When tetragonal MgGaAlO4 (magnesium gallium aluminum oxide) [P4122] is calculated with r²SCAN, the calculated band gap is 4.47 eV.

We ran r²SCAN on monoclinic intermetallic SrPt2GaSn [P21/m] (remark: elastically unstable) and found that its elastic constant (C44) is 26.2 GPa, its elastic constant (C55) is 24.5 GPa, its elastic constant (C66) is -1.4 GPa, its elastic constant (C15) is 7.7 GPa, its elastic constant (C25) is -2.5 GPa and its elastic constant (C35) is 4.3 GPa.

When Mn3FeCl8 [C2/m] is calculated with r2SCAN+U+rVV10 shifted to the HSE06 gap, the onset of direct absorption at 1 per μm is 5.07 eV, the calculated onset above band gap is 1.44 eV, the onset of direct absorption at 10 per μm is 5.93 eV, the direct absorption at 589 nm is 0.00 per μm and the efficiency of an ideal solar cell 0.5 μm thick by direct absorption is 0.0 %.

When orthorhombic BaGa2Te4 (barium gallium telluride) [Cccm] (T = 300 K) is calculated with r2SCAN+rVV10, the median speed (heat carriers along the best direction) is 1.2 km/s and the median lifetime (heat carriers along the best direction) is 17 ps.

We ran r2SCAN+rVV10 on Bi3Te2Se [P-3m1] and found that its elastic constant (C11) is 75.3 GPa, its elastic constant (C12) is 22.5 GPa, its elastic constant (C13) is 22.6 GPa, its elastic constant (C33) is 36.1 GPa, its elastic constant (C44) is 22.8 GPa and its elastic constant (C14) is 12.2 GPa.

We ran HSE on the (01-1) surface plane of alpha-Y2Si2O7 (outermost layer O, subsurface YO, from the bulk band edges) and found that its surface ionization energy is 7.54 eV.

When CB electrons in tetragonal Hg3BeTe4 (mercury beryllium telluride) [I-42m] is calculated with r2SCAN + spin-orbit coupling (remark: The undoped crystal's own electrons and holes change the coefficient by 10 μV/K or more up to 10¹⁸ per cm³ at 600 K and up to 10¹⁸ at 900 K, and the second set's often at heavier doping and lower temperature too. Those values hang on the gap, and on giving electrons and holes the same relaxation time. r2SCAN usually makes a gap too narrow. HSE06 gives these bands a gap of 0.60 eV), the highest power factor over relaxation time (with a coefficient of at least 100 microvolt per K, 600 K) is 2.0 ×10¹⁰ W/(m K² s).

We ran r2SCAN+rVV10 on SrGaBi [Pnma] and found that its interband ε2 (0.5 eV) is 29, its interband ε2 (0.75 eV) is 19, its interband ε2 (1 eV) is 9.8, its interband ε2 (1.25 eV) is 14, its interband ε2 (1.5 eV) is 20 and its interband ε2 (2 eV) is 18.

We ran rVV10+SOC on trigonal RaMgPH [P3m1] ((0001) in-plane biaxial strain of +1%, no out-of-plane cell relaxation) and found that its lowest optical phonon at the zone centre (negative if imaginary) is 115.6 cm⁻¹.

When LiFe2F6 [P42nm] is calculated with r2SCAN+U, the shear modulus is 35 GPa and the Young's modulus is 91 GPa.

We ran r²SCAN on perovskite SrOsO3 [Pnma] and found that its nearest neighbours (Os–O) is 2.01 Å and its nearest neighbours (Sr–O) is 2.49 Å.

We ran HSE on B on C's site next to Si on C's site in 4H-SiC [P63mc] and found that its binding energy (positive if they attract) (Fermi level at the valence band's top) is 1.42 eV, its binding energy (positive if they attract) (Fermi level at mid-gap) is 0.04 eV, its binding energy (positive if they attract) (Fermi level at the conduction band's bottom) is 0.04 eV and its binding energy (positive if they attract) (between neutral defects) is 0.80 eV.

We ran r²SCAN on the (10-11) surface of ScAl2B6 [P6/mmm] and found that its work function is 4.21 eV.

When hexagonal intermetallic YbHgPb [P63/mmc] is calculated with r²SCAN, the mean interband ε2 from 800 to 2500 nm is 44.

We ran r²SCAN on spinel CdIn2O4 [Fd-3m] and found that its vibrational free energy (50 K) is 57 meV/atom, its vibrational free energy (100 K) is 55 meV/atom, its vibrational free energy (200 K) is 44 meV/atom, its vibrational free energy (298 K) is 25 meV/atom, its vibrational free energy (600 K) is -72 meV/atom and its vibrational free energy (1000 K) is -256 meV/atom.

When triclinic Cd4ZnHgSe6 (cadmium zinc mercury selenide) [P1] is calculated with GGA-PBEsol, the volume is 27.3 Å³/atom.

When CuMoO4-III ((001) in-plane biaxial strain of -2%) is calculated with AM05, the magnetic moment is 0.00 μB/atom.

We ran r2SCAN+rVV10 on monoclinic C6H2CdN2O4 [P21/c] and found that its field gradient Vzz (Cd) is 8.50 ×10²¹ V/m² and its field gradient's asymmetry (Cd) is 0.31.

We ran r²SCAN on Cu3Al [Pmmn] and found that its volume is 12.0 Å³/atom.

We ran r²SCAN on Ba2Au5Ga5 [Amm2] and found that its nearest neighbours (Au–Ga) is 2.56 Å, its nearest neighbours (Ba–Au) is 3.42 Å and its nearest neighbours (Ba–Ga) is 3.50 Å.

We ran r²SCAN on Gd2TiO5 [Pnma] and found that its volume is 13.9 Å³/atom.

We ran r²SCAN on the (10-11) surface plane of trigonal Al2WO6 (aluminum tungsten oxide) [P-31m] and found that its surface energy is 1.55 J/m2.

We ran r2SCAN+U on AgNiF6 [R-3] and found that its effective density of valence states at 300 K is 2.5e+20 per cm³, its distance to the next valence band of its spin is 0.32 eV and its distance to the valence top of the other spin is 0.24 eV.

When triclinic PdSi3As2 [P1] is calculated with r²SCAN, the mean Bader basin volume (Pd) is 19.8 Å³, the mean Bader basin volume (Si) is 14.7 Å³ and the mean Bader basin volume (As) is 24.0 Å³.

We ran r²SCAN on monoclinic In2AlP2As [Cm] (0.5 GPa) and found that its lowest optical phonon at the zone centre (negative if imaginary) is 46.27 cm⁻¹.

When C54 TiSi2 [Fddd] (+2.4% uniaxial strain along [001]) is calculated with GGA-PBEsol, the density of states within about 0.2 eV of the Fermi level is 0.386 states/eV per atom, the Drude plasma energy (mean over directions) is 5.084 eV, the resistivity times mean free path, ρλ (mean over directions) is 11.97 10⁻¹⁶ Ω m² and the uniaxial stress, positive in tension is 8.888 GPa. Experiment gives unstrained TiSi2 (Fddd) a plasma energy of 4.2 eV (optical).

We ran r²SCAN on triclinic Ag3(AsF6)F6 [P-1] and found that its mean phonon frequency is 278 cm-1, its Debye temperature of the mean phonon frequency is 533 K, its widest phonon gap is 44 cm-1, its zero point energy is 51.7 meV/atom and its isochoric specific heat at 298 K is 0.529 J/(g K).

We ran r²SCAN on orthorhombic Mg10Si3O14(OH)4 [Pnnm] and found that its bulk modulus is 152 GPa. Measurements on Mg10Si3O14(OH)4 (Pnnm) find a bulk modulus of 142.6 GPa (superhydrous phase B, 300 K, pressure derivative 5.8, quartz pressure standard, diamond anvil cell compression).

We ran r²SCAN on monoclinic MgV6S12 (magnesium vanadium sulfide) [P21/m] (remark: the magnetic order is undecided) and found that its largest atomic moment is 1.34 μB, its magnetisation is 0.27 T, its size of the spin polarisation at Fermi level is 100 % and its lead of parallel spins over the best other order is 4 meV per magnetic atom.

We ran SevenNet-l3i5 (machine-learned potential) on cubic intermetallic TiRh7 [Fm-3m] and found that its lowest optical phonon at the zone centre (negative if imaginary) is 46.33 cm⁻¹.

We ran r²SCAN on TaNi15Cu4 [P4/mmm] and found that its mean Bader basin volume (Ta) is 12.0 Å³, its mean Bader basin volume (Ni) is 11.0 Å³ and its mean Bader basin volume (Cu) is 10.6 Å³.

When KAuO2 [Cmcm] is calculated with r²SCAN, the bulk modulus is 36 GPa.